DFT results

Compound, Symmetry, System, Method, Remark, Result, measured
AgHg₂BS₄, "Pmn2₁, No. 31", holes, HSE06 with spin–orbit coupling, -, Seebeck coefficient at 900 K and a carrier concentration of 1e+18 cm⁻³ 737 μV K⁻¹; Seebeck coefficient at 900 K and a carrier concentration of 1e+19 cm⁻³ 539 μV K⁻¹; Seebeck coefficient at 900 K and a carrier concentration of 1e+20 cm⁻³ 343 μV K⁻¹; Seebeck coefficient at 900 K and a carrier concentration of 1e+21 cm⁻³ 164 μV K⁻¹, -
AuGaTe2, I-42d, -, DFT-HSE06, -, calculated minimum direct energy gap 0.28 eV; calculated band gap including spin-orbit coupling 0.07 eV; calculated smallest same-k valence-to-conduction gap with SOC 0.07 eV, -
Y₂Zn₆In, "P3̄m1, No. 164", -, DFT-r2SCAN, -, number of 4d electrons per yttrium atom in filled states 2.6; normalized first moment of the occupied Y 4d projected density of states about E_F -2.02 eV; number of 3d electrons per zinc atom in filled states 10; normalized first moment of the occupied Zn 3d projected density of states about E_F -7.55 eV; number of 5s electrons per indium atom in filled states 1.3; normalized first moment of the occupied In 5s projected density of states about E_F -6.30 eV, -
Ti₃TaMoAl, "I4/mmm, No. 139", -, EAM (force field), doubtful: it relaxed to a cell whose proportions differ from the given one's by over 8%, lowest zone-center optical phonon frequency (negative if imaginary) 88.47 cm^-1, -
Mo₂N/Si(001), -, -, r2SCAN with HSE06 band edges, this method failed its lab check, Φ_Bn 0.52 eV; Φ_Bp 0.60 eV, -
AgAl₅Te₈, "P4̄2m, No. 111", negative charge carriers (e⁻), r2SCAN with spin–orbit coupling, -, Seebeck coefficient at 300 K and a carrier concentration of 1e+18 cm⁻³ -512 μV K⁻¹; Seebeck coefficient at 300 K and a carrier concentration of 1e+19 cm⁻³ -317 μV K⁻¹; Seebeck coefficient at 300 K and a carrier concentration of 1e+20 cm⁻³ -150 μV K⁻¹; Seebeck coefficient at 300 K and a carrier concentration of 1e+21 cm⁻³ -48 μV K⁻¹, -
brownmillerite Ca₂Al₂O₅ (211), -, -, r2SCAN+rVV10, -, surface formation energy 1.8 J/m², -
NiNb2O6, Pbcn, -, "r2SCAN+U, with HSE06's ε∞", -, static dielectric constant ε_0 23, "static permittivity 22.6 (ceramic, at microwave frequencies)"
Ti₃Cu₄Ge₂, "P31m, No. 157", "neutral copper antisite on the titanium site, 27-atom supercell, referenced to the pure elements", DFT (LDA), doubtful: it includes the strain energy of another functional's geometry, defect formation enthalpy ΔH_f 2.1 eV, -
CaGe(SO₄)₃, "R3c, No. 161", -, DFT-r2SCAN, -, highest polar LO phonon frequency 1354 cm^-1, -
HfZrBi, "P4/nmm, No. 129", -, DFT-r2SCAN, -, NN Hf–Hf separation 2.92 Å; NN Zr–Bi separation 3.00 Å, -
YPtF₇, "P2₁/c, No. 14", -, DFT-r2SCAN, -, bulk modulus B_0 57 GPa, -
GeSi₃, "P6̄m2, No. 187", -, PET-OMAD-S (machine-learned potential), -, average volume per atom 21 Å3/atom, -
BaNd₂O₄, "Pnma, No. 62", at T = 300 K, DFT-r2SCAN, -, upper cut-off frequency enclosing 50% of the integrated spectral thermal conductivity κ(ω) for 100 nm grains 67 cm^-1; upper cut-off frequency enclosing 90% of the integrated spectral thermal conductivity κ(ω) for 100 nm grains 157 cm^-1, -
SrAgScSe₂S, "Cmcm, No. 63", -, DFT-r2SCAN, -, EFG tensor eigenvalue V_zz for Sc 1.62 ×10²¹ V/m²; quadrupole asymmetry parameter for scandium 0.10; unsigned quadrupole coupling constant (QCC) of Sc 8.59 MHz; highest ν_NQR(Sc) 1.84 MHz; EFG tensor eigenvalue V_zz for Se 7.62 ×10²¹ V/m²; quadrupole asymmetry parameter for selenium 0.43, -
Sc₄B₃C₄, "Cmmm, No. 65", -, DFT-r2SCAN, -, average net Bader charge per Sc atom 1.76 e; average net Bader charge per B atom 0.79 e; average net Bader charge per C atom -2.35 e, -